| crystal | space group | theory | remark | result |
|---|---|---|---|---|
| scandium zirconium nitride ScZrN2 | P4/mmm | HISS | - | volume of the conventional unit cell 46.00 Å³; number of atoms in the cell 4 |
| CuF | F-43m | vdW-DF2 | - | unit-cell volume (Z = 4) 123.8 Å³; volume per atom 15.47 Å³ |
| Ti-Cu-Zn-Al compound TiCuZnAl | F-43m | HSE03+SOC | - | unit cell volume 228.5 Å³; number of formula units Z 4 |
| Au2CdPbS2Se2 | Fmm2 | HISS | - | volume of the conventional unit cell (32 atoms) 836.7 Å³ |
| A15 Nb3Si | - | DFT-PBE | - | volume of the conventional unit cell 133.4 Å³; number of atoms in the cell 8 |
| Y5AsSe3Te3 | P3m1 | DFT (LDA) | - | unit cell volume 327.5 Å³; number of atoms in the cell 12 |
| gallium arsenide GaAs | P63/mmc | PBE+D3(BJ) | - | unit-cell volume (4 atoms) 75.95 Å³; volume per atom 18.99 Å³ |
| Ti-Pd-In compound TiPdIn | P63/mmc | DFT (r2SCAN) | - | unit cell volume (Z = 2) 103.4 Å³ |
| ZrSi2GeO8 | P-1 | MACE-MPA-0 (machine-learned potential) | - | volume of the unit cell 114.9 Å³; number of formula units Z 1 |
| O6Si2Sn | C222 | DFT-PBEsol | - | conventional cell volume (18 atoms) 292.8 Å³; volume per atom 16.26 Å³ |
| Hf-Nb compound HfNb | R-3m | DFT-PBE | - | cell volume V (hexagonal axes, Z = 3) 122.3 Å³; volume per atom 20.39 Å³ |
| niobium boride NbB2 | R-3m | r²SCAN-L | - | cell volume (hexagonal axes, Z = 3) 95.07 Å³ |
| indium manganese oxide InMnO3 | P63/mmc | DFT-PBEsol | not the ground state | unit-cell volume 115.3 Å³; number of atoms in the cell 10 |
| hafnium lead oxide HfPbO4 | P-4m2 | DFT-PBEsol | - | unit cell volume (6 atoms) 71.71 Å³; volume per atom 11.95 Å³ |
| BeCu2S4Si | I-4 | DFT-PBEsol | - | cell volume V 260.0 Å³; number of atoms in the cell 16 |
| barium manganese fluoride BaMnF5 | P212121 | r²SCAN+rVV10 | - | conventional cell volume (28 atoms) 387.0 Å³ |
| Rh-Nb-In compound Rh2NbIn | I4/mmm | DFT (r2SCAN) | - | volume of the unit cell (Z = 2) 128.2 Å³ |
| O2Se | P42/mnm | BEEF-vdW | - | unit cell volume 73.76 Å³; number of atoms in the cell 6; volume per atom 12.29 Å³ |
| V-Cr-Al compound V6Cr2Al | C2/m | DFT (r2SCAN) | - | unit cell volume (18 atoms) 240.3 Å³ |
| silver bismuth oxide AgBiO2 | R-3m | DFT-PBE | - | volume of the conventional unit cell (hexagonal axes) 227.4 Å³; number of atoms in the cell 12; volume per atom 18.95 Å³ |
| A15 AuZr3 | - | DFT (r2SCAN) | - | cell volume 167.0 Å³; number of atoms in the cell 8; volume per atom 20.88 Å³ |
| HI2K | I4/mcm | MACE-MPA-0 (machine-learned potential) | - | cell volume V 571.5 Å³; number of atoms in the cell 16 |
| samarium cobalt phosphide SmCo2P2 | I4/mmm | DFT (r2SCAN) | - | unit-cell volume (Z = 2) 142.6 Å³ |
| HfSe9Sn4Te | P3m1 | DFT (LDA) | - | unit cell volume (Z = 1) 373.9 Å³ |